DFT results

Calculations on HgMg$_2$S$_3$ (Fdd2, No. 43) with a learned potential, harmonic, on a structure that the potential relaxed and DFT didn't yield a frequency of the softest zone-centre optic mode with a machine-learning interatomic potential (negative when imaginary) of 31 cm-1, a highest Γ-point phonon frequency without LO-TO splitting (machine-learning potential) of 390 cm-1, a MLIP-predicted frequency of the softest cell-doubling mode (negative for an unstable mode) of 20 cm-1, an imaginary soft-mode frequency from an ML potential (most negative value, 0 if none) of 0 cm-1, a highest phonon wavenumber calculated with a machine-learning force field of 418 cm-1 and a MLIP-predicted mean phonon wavenumber of 222 cm-1.
With a learned potential, harmonic, on a structure that the potential relaxed and DFT didn't, we obtain for ScGeTaN$_4$ (P4$_1$22, No. 91) a frequency of the softest zone-centre optic mode with a machine-learning interatomic potential (negative when imaginary) of -96 cm-1, a highest Γ-point phonon frequency without LO-TO splitting (machine-learning potential) of 820 cm-1, a MLIP-predicted frequency of the softest cell-doubling mode (negative for an unstable mode) of -38 cm-1, an imaginary soft-mode frequency from an ML potential (most negative value, 0 if none) of -96 cm-1 and a highest phonon wavenumber calculated with a machine-learning force field of 820 cm-1.